Computed values

We ran r2SCAN on the Pd-Zn compound Pd₂Zn in I4/mmm and found that its Re(ε) at 633 nm is -8.3 and its imaginary permittivity ε″ at 633 nm is 16.

We ran r2SCAN on the Li-Ca-In compound Li₂CaIn in Fm-3m and found that its Re(ε) at 633 nm is 3.4 and its imaginary permittivity ε″ at 633 nm is 15.

We ran r2SCAN+rVV10 on Y₄BTe₃ in Cmmm and found that its Re(ε) at 633 nm is 3.8 and its imaginary permittivity ε″ at 633 nm is 6.4.

We ran r2SCAN on Hf8Zr3 in R-3m and found that its Re(ε) at 633 nm is -6.1 and its imaginary permittivity ε″ at 633 nm is 15.

When the Mn-Pd-In compound MnPd₄In₃ in P4/mmm is calculated with r2SCAN, the Re(ε) at 633 nm is -3.0 and the imaginary permittivity ε″ at 633 nm is 7.1.

When the Zr-Ti-W compound ZrTiW in Imma is calculated with r2SCAN, the Re(ε) at 633 nm is 6.2 and the imaginary permittivity ε″ at 633 nm is 27.

We ran r2SCAN on Sr2YS3 in P-3m1 and found that its Re(ε) at 633 nm is 0.16 and its imaginary permittivity ε″ at 633 nm is 0.96.

When the tantalum niobium selenide Ta₃NbSe₂ in P4mm is calculated with r2SCAN+rVV10, the Re(ε) at 633 nm is -1.9 and the imaginary permittivity ε″ at 633 nm is 16.

We ran r2SCAN on Na2SrSn4 in C2/c and found that its Re(ε) at 633 nm is 6.2 and its imaginary permittivity ε″ at 633 nm is 20.

When Y3Ru2Pt in P4/mmm is calculated with r2SCAN, the Re(ε) at 633 nm is -4.8 and the imaginary permittivity ε″ at 633 nm is 13.

We ran r2SCAN on the Pd-Ag-Bi compound Pd₉AgBi₂ in P4/mmm and found that its Re(ε) at 633 nm is -8.3 and its imaginary permittivity ε″ at 633 nm is 30.

We ran r2SCAN on the palladium platinum bismuth antimonide PdPt₇Bi₂Sb₂ in I4/mmm and found that its Re(ε) at 633 nm is -12 and its imaginary permittivity ε″ at 633 nm is 19.

When the Sc-Pd-Cu compound Sc₂Pd₉Cu in P4/mmm is calculated with r2SCAN, the Re(ε) at 633 nm is 9.7 and the imaginary permittivity ε″ at 633 nm is 19.

We ran r2SCAN on the La-Mg-Cu-Ga compound LaMgCuGa₂ in I-4m2 and found that its Re(ε) at 633 nm is -3.0 and its imaginary permittivity ε″ at 633 nm is 17.

We ran r2SCAN on the calcium platinum silicide Ca₂Pt₂Si₃ in Cmcm and found that its Re(ε) at 633 nm is 7.0 and its imaginary permittivity ε″ at 633 nm is 13.

We ran r2SCAN on the Ni-Cu-Al compound Ni₂Cu₃Al in Cmmm and found that its Re(ε) at 633 nm is -6.6 and its imaginary permittivity ε″ at 633 nm is 19.